{"formula": "CsAg₂IBr₂", "sg": "P2₁/m", "xc": "r²SCAN+rVV10", "main component Vzz of the EFG tensor at I [×10²¹ V/m²]": 25.8, "I quadrupolar asymmetry parameter ηQ": 0.39, "magnitude of e²qQ/h at the I site [MHz]": 428, "highest I NQR frequency [MHz]": 125}